DFT results

| formula | symmetry | system | method | remark | result | experiment |
|---|---|---|---|---|---|---|
| Hg2AsCl | Pmma | - | r2SCAN+rVV10 | - | size of the Cl NMR quadrupolar coupling CQ 15.7 MHz; highest Cl NQR frequency 7.91 MHz | - |
| Cs3Bi(AsO4)2 | P-3m1 | - | DFT-r2SCAN | - | atomic volume 19.7 Å3/atom | - |
| CaNi2B | P6222 | - | DFT-r2SCAN | - | free-carrier plasma energy without interband screening 2.57 eV; minimum unscreened plasma energy over polarizations 2.32 eV; energy of the lowest plasmon mode 11.28 eV; quasi-static Q_LSPR (−ε1/ε2) at 633 nm 0.36; αs (opaque sample) 39 %; visible light transmittance of a 10 nm film 27 % | - |
| GaSb(110) on top of cubic CdSe(110) | - | - | r2SCAN+rVV10 with HSE06 band edges | - | valence-band offset (GaSb minus CdSe) 1.42 eV | - |
| AgTaS3 | Pnma | - | DFT-r2SCAN | - | mass per unit volume 5.57 g/cc; E_hull (compound itself excluded from the hull) 50 meV/atom; E_coh 4.67 eV atom⁻¹ | AgTaS3 (phase not stated): density 6.82 g/cm³ (orthorhombic, layered) |
| InTi2(PO4)3 | R-3c | - | r2SCAN+U | - | energy above the convex hull 14 meV/atom; mass per unit volume 3.46 g/cc | - |
| Ta2NbSi3C6 | P3m1 | N substituting for C (site 6 of 6), 1 in 24 | DFT-r2SCAN | - | unit cell dimension a 3.204 Å; c-axis lattice parameter 16.40 Å; average distance from the dopant site to its 4 nearest neighbors 1.977 Å; per-atom volume change ΔV/V0 -0.444 % | - |
| Ni2P5O15 | P2/c | - | r2SCAN+U | - | phonon band centre 510 cm^-1; Debye characteristic temperature from the first moment of the phonon spectrum 978 K; largest phonon band gap 91 cm^-1; vibrational zero-point energy 94.8 meV/atom; isochoric specific heat capacity (298 K) 0.684 kJ/(kg K) | - |
| Mg2Ir3P | R-3m | - | DFT-r2SCAN | - | nearest-neighbour Ir–P distance 2.39 Å; nearest-neighbour spacing d(Mg–Mg) 2.73 Å | - |
| NaLi2CrF6 | R-3 | - | DFT-HSE06 | doubtful | electron effective mass 7.11 m₀ | - |
| Zr4HfCrN6 | C2/m | - | PBEsol+DMFT | - | maximum dynamically screened moment of a d shell in the paramagnetic state 1.463 μ_B; max. d-shell μ_inst 2.303 μ_B; effective mass enhancement 2.435 | - |
| Ga7AlO12 | P-1 | Mg on Al's site, in the growth that favours it most | r2SCAN with HSE06 band edges | further charges may be stable | defect formation energy at mid-gap 1.10 eV | - |